Ga_Ge in GeTa2O6 (Cc) (under the most favorable growth conditions for the defect) was studied in r2SCAN with HSE06 band edges, where its formation energy with Fermi level at valence band top (charge +1) equals -0.03 eV, its formation energy with Fermi level at valence band top (charge 0) equals 1.56 eV and its formation energy with Fermi level at valence band top (charge -1) equals 3.29 eV.

Within r2SCAN with HSE06 band edges, O_i in MgCa2O3 (P-3m1) (under the most favorable growth conditions for the defect) (remark: further charges may be stable) is found to have a formation energy with Fermi level at valence band top (charge +1) of 1.61 eV, a formation energy with Fermi level at valence band top (charge 0) of 2.52 eV, a formation energy with Fermi level at valence band top (charge -1) of 6.12 eV and a formation energy with Fermi level at valence band top (charge -2) of 9.56 eV.

P on Si's site in Tb3CuSiSe7 (P63) (in the growth that favours it most) was studied in r2SCAN with HSE06 band edges, where its formation energy with Fermi level at valence band top (charge +1) equals -0.59 eV, its formation energy with Fermi level at valence band top (charge 0) equals 1.04 eV and its formation energy with Fermi level at valence band top (charge -1) equals 2.73 eV.

Within r2SCAN+rVV10 with HSE06 band edges, V_Sb in TiBa4Sb4 (P4_2/nmc) (under the most favorable growth conditions for the defect) is found to have a formation energy with Fermi level at valence band top (charge +2) of 1.58 eV, a formation energy with Fermi level at valence band top (charge +1) of 2.09 eV, a formation energy with Fermi level at valence band top (charge 0) of 3.06 eV and a formation energy with Fermi level at valence band top (charge -1) of 4.50 eV.

Mn_Zn in wurtzite-derived WZn3N4 (4b lattice site, (x, y, z) = (0.25, 0.33, 0.5), host decomposition phases as chemical reservoirs) was studied in r2SCAN with HSE06 band edges, where its formation energy with Fermi level at valence band top (charge +3) equals -1.67 eV, its formation energy with Fermi level at valence band top (charge -1) equals 3.89 eV, its formation energy with Fermi level at valence band top (charge -2) equals 8.03 eV and its formation energy with Fermi level at valence band top (charge -3) equals 12.39 eV.

Interstitial Se in MoSeS (P-6m2) (in the growth that favours it most) was studied in r2SCAN+rVV10 with HSE06 band edges (remark: further charges may be stable), where its formation energy with Fermi level at valence band top (charge -1) equals 5.00 eV and its formation energy with Fermi level at valence band top (charge -2) equals 6.36 eV.

Cu vacancy in YCuTeS (P21/c) (in the growth that favours it most) was studied in r2SCAN with HSE06 band edges, where its formation energy with Fermi level at valence band top (charge 0) equals 0.64 eV and its formation energy with Fermi level at valence band top (charge -1) equals 0.65 eV.

Within r2SCAN+rVV10 with HSE06 band edges, Cl_S in PdTa2S6 (C2/m) (Wyckoff position 4i (0.34, 0, 0.46), at the chemical potential limit that most favours the defect) is found to have a formation energy with Fermi level at valence band top (charge +1) of 0.13 eV and a formation energy with Fermi level at valence band top (charge 0) of 0.42 eV.

Al_Mg in ordered Mg0.75Zn0.25S (P-43m) (under the most favorable growth conditions for the defect) was studied in r2SCAN with HSE06 band edges, where its formation energy with Fermi level at valence band top (charge +1) equals -2.67 eV, its formation energy with Fermi level at valence band top (charge 0) equals 1.35 eV and its formation energy with Fermi level at valence band top (charge -1) equals 5.64 eV.

Within r2SCAN with HSE06 band edges, Al on Mg's site in Mg3ZnO4 (Pmmm) (site 1a at 0 0 0, in the growth that favours it most) is found to have a formation energy with Fermi level at valence band top (charge +1) of -2.35 eV and a formation energy with Fermi level at valence band top (charge 0) of 2.50 eV.

Within r2SCAN+rVV10 with HSE06 band edges, H vacancy in C7H6Cl2N4 (P21/c) (site 4e at 0.23 0.15 0.2, in equilibrium with the phases into which the crystal would decompose) (remark: further charges may be stable) is found to have a formation energy with Fermi level at valence band top (charge 0) of 0.65 eV.

Within r2SCAN+rVV10 with HSE06 band edges, N_Te in ordered AgIn0.5Al0.5Te2 (I-4) (under the most favorable growth conditions for the defect) is found to have a formation energy with Fermi level at valence band top (charge 0) of 4.20 eV and a formation energy with Fermi level at valence band top (charge -1) of 4.24 eV.

As_Ge in Ag2GeO3 (P2_12_12_1) (assuming phase equilibrium with the bulk decomposition products) was studied in r2SCAN with HSE06 band edges, where its formation energy with Fermi level at valence band top (charge 0) equals 1.07 eV.

Zn vacancy in Sr2ZnPdO5 (Cmc21) (in equilibrium with the phases into which the crystal would decompose) was studied in r2SCAN with HSE06 band edges, where its formation energy with Fermi level at valence band top (charge +2) equals 1.45 eV, its formation energy with Fermi level at valence band top (charge +1) equals 1.77 eV, its formation energy with Fermi level at valence band top (charge 0) equals 2.59 eV, its formation energy with Fermi level at valence band top (charge -1) equals 3.50 eV and its formation energy with Fermi level at valence band top (charge -2) equals 5.25 eV.

Within r2SCAN with HSE06 band edges, interstitial Ba in BaHI3O9 (P21/c) (in equilibrium with the phases into which the crystal would decompose) (remark: further charges may be stable) is found to have a formation energy with Fermi level at valence band top (charge +1) of 3.11 eV and a formation energy with Fermi level at valence band top (charge 0) of 4.96 eV.

N_Se in kesterite SnZnCu2Se4 (I-4) (under the most favorable growth conditions for the defect) was studied in r2SCAN with HSE06 band edges, where its formation energy with Fermi level at valence band top (charge 0) equals 3.13 eV and its formation energy with Fermi level at valence band top (charge -1) equals 3.15 eV.